Computed values

Nb3Se4 [P63/m], selenium 3d core state, reference: 2H-NbSe2, in space group 194 by r2SCAN -> binding energy from the Fermi level 54.04 eV, binding energy shift 0.94 eV, initial state part of the shift 0.75 eV, screening part of the shift 0.19 eV
CrSnAsO6 [P312] by r2SCAN+U -> volume 10 Å³/atom
ZnV3O8 [Cm] by r2SCAN+U -> energy above hull 62 meV/atom, density 4.19 g/cm³
NaTc2Br8 [P-1] by r2SCAN+rVV10 -> distance to the next valence band of its spin 0.74 eV
ZnIn3AsTe4 [P1], electron transport by r2SCAN + SOC -> Seebeck coefficient at 900 K (doping 1e+18 per cm³) -405 μV/K, Seebeck coefficient at 900 K (doping 1e+19 per cm³) -236 μV/K, Seebeck coefficient at 900 K (doping 1e+20 per cm³) -158 μV/K
Ba8Sn2Bi [C2/m] by r2SCAN -> largest spin moment within a sphere 0.15 μB
orthorhombic SrSi6N8(010) covered by hexagonal Tm(0001) by r2SCAN+rVV10 (remark: this method failed a lab check: work of separation) -> work of separation 3.30 J/m²
AgMnTe2 [P21/m] by r2SCAN+rVV10 -> magnetisation 0.45 T, spin polarisation at Fermi level 98 %